DFT results

Crystal & Symmetry & System & Theory & Remark & Result \\
\hline
PbMnO$_3$ & R$\bar{3}$ & - & r2SCAN & without LO-TO splitting & top zone-centre optical mode 693 1/cm \\
LaLiGe & P$\bar{6}$2m & - & r2SCAN & - & calculated energy gap 0.00 eV \\
Ba$_6$SrZrB$_6$O$_{18}$ (10$\bar{1}$1) surface & R$\bar{3}$ & outermost layer Ba, subsurface 2 O, from the bulk band edges & HSE06 & - & E$_{vac}$ − E$_{CBM}$ -0.95 eV \\
HfPd$_2$Sb & P4/mmm & - & r2SCAN & - & magnitude of e²qQ/h at the Hf site 299 MHz; highest NQR transition frequency for Hf 64.1 MHz; main component V$_{zz}$ of the EFG tensor at Sb -28.0 ×10²¹ V/m²; Sb-site field-gradient asymmetry parameter 0.00; magnitude of e²qQ/h at the Sb site 368 MHz; highest NQR transition frequency for Sb 110 MHz \\
amorphous Sc$_{0.8}$Sm$_{0.2}$O$_{0.91}$N$_{0.39}$ on 4H-SiC & - & - & r²SCAN with hybrid band edges & a learned potential made the glass; 4f levels left out & VBO (barrier for holes from the semiconductor into the insulator) 0.572 eV \\
NaTi$_2$As$_3$O$_{12}$ & R$\bar{3}$c & - & HSE06 & - & calculated E$_g$^dir 4.33 eV; calculated band gap including spin-orbit coupling 4.33 eV \\
CeNiZn & P-62m & - & r2SCAN & - & Ni–Zn nearest-neighbor distance 2.51 Å; Ce–Ni nearest-neighbor distance 2.84 Å \\
RhWTa$_4$ & P4/mmm & - & r2SCAN & - & real dielectric function ε$_1$(633 nm) -7.5; imaginary dielectric function ε$_2$(633 nm) 28 \\
Cr$_4$GaTe$_8$ (100) surface & F$\bar{4}$3m & - & RPBE & - & DFT (RPBE) adsorption energy for C* 4.14 eV \\
MoV$_2$Si$_2$ & P4/mbm & - & PBEsol & - & shear modulus (VRH average) 118.3 GPa; VRH-averaged elastic modulus E 299.6 GPa; elastic stiffness constant C$_{11}$ 385.9 GPa; elastic stiffness constant C$_{12}$ 168.0 GPa; elastic stiffness constant C$_{13}$ 140.8 GPa; elastic stiffness constant C$_{33}$ 283.0 GPa \\
NiAu3 & I4/mmm & - & r2SCAN & - & average Bader charge of Ni 0.40 e; average Bader charge of Au -0.13 e \\
C8H20Cu2I2N4S4 & P-1 & - & r²SCAN+D3(BJ) & - & calculated minimum vertical band gap 2.190 eV \\